First-principles data

When Li2S (space group Pnma) (-1% biaxial strain in the (100) plane) is calculated with r2SCAN, the lowest optical phonon at the zone centre (negative if imaginary) is 91.23 cm⁻¹, the mean electronic relative permittivity is 4.108 and the long-wavelength refractive index (mean over directions) is 2.027.
When hexagonal MgGa<sub>5</sub> (space group P-62m) is calculated with r2SCAN, the unscreened plasma energy of free electrons is 10.29 eV, the least unscreened plasma energy over polarisations is 10.01 eV, the lowest plasmon is 13.50 eV, the plasmonic quality −ε1/ε2 at 633 nm is 3.4, the sunlight absorbed by an opaque piece is 7 % and the daylight through a 10 nm film is 10 %.
We ran r2SCAN on the (110) tetragonal Pb<sub>4</sub>GeTe<sub>5</sub> surface (space group I4) (t<sub>film</sub> = 14.2 Å) and found that its surface electron affinity is 3.28 eV.
When trigonal LiMgAlH<sub>6</sub> (space group P321) (at a temperature of 300 K) is calculated with r2SCAN, the lattice thermal conductivity is 11 W/(m K), the isotopically pure lattice thermal conductivity is 11 W/(m K), the lattice thermal conductivity in 100 nm grains is 6.3 W/(m K), the lattice thermal diffusivity is 5.3 mm²/s, the isochoric heat capacity is 2.03 MJ/(m³ K) and the heat capacity weighted anharmonic linewidth percent of frequency is 1.4.
We ran PBEsol on tetragonal Y<sub>2</sub>AgSn (space group P4/mmm) and found that its density of states within about 0.2 eV of the Fermi level is 0.971 states/eV per atom, its mean Fermi velocity is 2.696 10⁵ m/s, its shear modulus (Hill average) is 24.86 GPa, its Young's modulus (Hill average) is 66.85 GPa, its elastic constant C11 is 109.3 GPa and its elastic constant C12 is 36.72 GPa.
When triclinic C<sub>12</sub>H<sub>16</sub>N<sub>2</sub>O<sub>5</sub>S (space group P-1) is calculated with r2SCAN+rVV10, the distance to the next valence band is 0.02 eV.
When hexagonal HfTiInC (space group P6<sub>3</sub>mc) is calculated with r2SCAN, the interband ε2 (0.5 eV) is 22, the interband ε2 (0.75 eV) is 26, the interband ε2 (1 eV) is 29, the interband ε2 (1.25 eV) is 18, the interband ε2 (1.5 eV) is 21 and the interband ε2 (2 eV) is 20.
When orthorhombic Tb<sub>3</sub>Ni<sub>4</sub>As<sub>4</sub> (space group Immm) is calculated with r2SCAN (remark: 4f moments left out), the net moment is 0.00 μB/atom.
We ran r2SCAN on tetragonal PdPtCu<sub>2</sub> (space group P4/mmm) and found that its interband ε2 (0.5 eV) is 43, its interband ε2 (0.75 eV) is 31, its interband ε2 (1 eV) is 25, its interband ε2 (1.25 eV) is 24, its interband ε2 (1.5 eV) is 22 and its interband ε2 (2 eV) is 20.
When monoclinic B<sub>6</sub>N<sub>3</sub>As<sub>2</sub>Sb (space group Cm) is calculated with r2SCAN, the density of states within about 0.4 eV of the Fermi level is 0.065 states/eV per atom.
We ran r2SCAN+SOC on electron transport in trigonal BaSr<sub>2</sub>MgSi<sub>2</sub>O<sub>8</sub> (space group P-3m1) and found that its Seebeck coefficient at 900 K (doping 1e+18 per cm³) is -532 μV/K, its Seebeck coefficient at 900 K (doping 1e+19 per cm³) is -336 μV/K and its Seebeck coefficient at 900 K (doping 1e+20 per cm³) is -158 μV/K.
We ran r2SCAN on a He<sub>i</sub> center in monoclinic Ti<sub>8</sub>MoC<sub>6</sub>Sb<sub>2</sub> (space group Cm) and found that its binding energy of one added He atom is -0.41 eV, its volume that one added He atom takes up is -0.9 Å³ and its change of the cell's net moment with one He atom added is 0.00 μB.
We ran HSE06 on tetragonal OsAl<sub>3</sub> (space group P4<sub>2</sub>/mnm) and found that its lattice thermal conductivity along a at 300 K by the Boltzmann equation in HSE06 is 12.25 W/(m K), its lattice thermal conductivity along b at 300 K by the Boltzmann equation in HSE06 is 12.25 W/(m K), its lattice thermal conductivity along c at 300 K by the Boltzmann equation in HSE06 is 9.35 W/(m K), its free path beyond which half of the heat is carried at 300 K by the Boltzmann equation in HSE06 is 89.1 nm, its mean lattice thermal conductivity with one isotope of each element at 300 K by the Boltzmann equation in HSE06 is 11.36 W/(m K) and its share of the heat-carrying phonons' scattering that is by four-phonon collisions at 300 K by the Boltzmann equation in HSE06 is 3.2 %.
We ran r2SCAN on tetragonal ZrPt<sub>2</sub>Cu (space group P4/mmm) and found that its nearest neighbours (Pt–Pt) is 2.65 Å, its nearest neighbours (Pt–Cu) is 2.74 Å and its nearest neighbours (Zr–Cu) is 2.79 Å.
We ran r2SCAN on monoclinic CaIrGe (space group P2<sub>1</sub>/c) and found that its unscreened plasma energy of free electrons is 2.55 eV, its least unscreened plasma energy over polarisations is 1.88 eV, its lowest plasmon is 14.32 eV, its sunlight absorbed by an opaque piece is 49 %, its daylight through a 10 nm film is 33 % and its width of hyperbolic range is 0.00 eV.
When tetragonal CaNi<sub>2</sub>GeP (space group I4mm) is calculated with r2SCAN, the nearest neighbours (Ni–P) is 2.25 Å, the nearest neighbours (Ni–Ge) is 2.35 Å and the nearest neighbours (Ca–Ni) is 3.06 Å.
We ran r2SCAN+rVV10 on monoclinic C<sub>5</sub>H<sub>9</sub>NO<sub>3</sub> (space group P2<sub>1</sub>/c) and found that its mean Bader charge (C) is 0.68 e, its mean Bader charge (H) is 0.16 e, its mean Bader charge (O) is -1.21 e and its mean Bader charge (N) is -1.26 e.
We ran r2SCAN with the gap of HSE06, with independent particles on monoclinic SrHoNiH<sub>5</sub> (space group P2<sub>1</sub>/m) (gap: HSE06, wavelength: 193, period: 100, width: 30, height: 120) and found that its film's refractive index n at 193 nm is 2.21 and its film's extinction coefficient k at 193 nm is 1.23.
We ran r2SCAN on CaCu6Sn2 (space group P4/mmm) (remark: metallic, and in good metals electrons carry most of the heat) and found that its bulk over shear modulus is 2.68, its longitudinal sound speed is 4.22 km/s, its transverse sound speed is 2.11 km/s, its mean sound speed is 2.36 km/s, its Debye temperature is 274 K and its minimum lattice thermal conductivity is 0.71 W/(m K).
When triclinic KMn(SO<sub>4</sub>)<sub>2</sub> (space group P-1) is calculated with r2SCAN+U, the Curie temperature is 5.1 K, the mean field temperature is 11 K, the Curie Weiss temperature is 11 K and the magnon bandwidth is 2.2 meV.
When cubic Cd<sub>4</sub>Be<sub>3</sub>Si<sub>3</sub>O<sub>12</sub>S (space group P-43n) is calculated with HSE06, the calculated band gap is 4.66 eV.
When holes in the valence band of monoclinic Ca<sub>5</sub>SnTe<sub>6</sub> (space group C2/m) is calculated with r2SCAN+SOC, the highest power factor over relaxation time (300 K) is 12 ×10¹⁰ W/(m K² s), the highest power factor over relaxation time (600 K) is 23 ×10¹⁰ W/(m K² s) and the highest power factor over relaxation time (900 K) is 28 ×10¹⁰ W/(m K² s).
We ran r2SCAN on La4Ni2Rh (space group Fdd2) and found that its states at the Fermi level per eV per atom of its element (La 5d) is 1.05, its states at the Fermi level per eV per atom of its element (La 4f) is 0.12, its states at the Fermi level per eV per atom of its element (Ni 3d) is 0.29 and its states at the Fermi level per eV per atom of its element (Rh 4d) is 0.27.
When orthorhombic Nb<sub>2</sub>V<sub>2</sub>CoNi (space group Amm2) is calculated with r2SCAN, the net moment is 0.00 μB/atom.
We ran vdW-DF on cubic tellurium(VI) fluoride (TeF<sub>6</sub>) (space group Im-3m) (6 GPa) (remark: doubtful) and found that its hole mass (harmonic mean over directions) is 4.787 m_e.
We ran r2SCAN+U on triclinic Co(SO<sub>4</sub>)F (space group P-1) and found that its distance to the next valence band of its spin is 0.09 eV.
We ran r2SCAN+SOC on eta-TiNi<sub>3</sub> (remark: The undoped crystal's own electrons and holes change the coefficient by 10 μV/K or more up to 10²¹ per cm³ at 300 K, up to 10²¹ at 600 K and up to 10²¹ at 900 K, and the second set's often at heavier doping and lower temperature too. Those values, of which some even have their sign reversed, hang on the overlap, and on giving electrons and holes the same relaxation time) and found that its undoped Seebeck coefficient (300 K) is -2 μV/K and its undoped Seebeck coefficient (600 K) is 2 μV/K.
When rhombohedral magnesium gallium sulfide (MgGa<sub>2</sub>S<sub>4</sub>) (space group R-3m) is calculated with r2SCAN+rVV10, the hydrostatic bulk modulus is 38.7 GPa.
When tetragonal Nb<sub>3</sub>IrPt<sub>2</sub> (space group P4/mmm) is calculated with HSE06, the bulk modulus is 264 GPa.
We ran AM05 on hexagonal ordered Mg<sub>0.75</sub>Hg<sub>0.25</sub>O (space group P-6m2) and found that its hole mass (harmonic mean over directions) is 0.488 m_e, its shear modulus (Hill average) is 21.36 GPa, its Young's modulus (Hill average) is 60.45 GPa, its elastic constant C11 is 142.3 GPa and its elastic constant C12 is 132.3 GPa.
When La<sub>Zr</sub>-V<sub>O</sub> in zircon-type ZrSiO<sub>4</sub> is calculated with HSE06, the net spin moment (charge +2) is 1 μB, the net spin moment (charge +1) is 0 μB, the net spin moment (charge -1) is 0 μB and the net spin moment (charge -2) is 1 μB.
We ran r2SCAN on monoclinic BaB<sub>2</sub>S<sub>4</sub> (space group Cc) (remark: signs depend on the cell's orientation) and found that its piezoelectric stress coefficient (e11) is 0.00 C/m², its piezoelectric stress coefficient (e12) is -0.24 C/m², its piezoelectric stress coefficient (e13) is 0.01 C/m², its piezoelectric stress coefficient (e15) is 0.15 C/m², its piezoelectric stress coefficient (e24) is -0.04 C/m² and its piezoelectric stress coefficient (e26) is -0.29 C/m².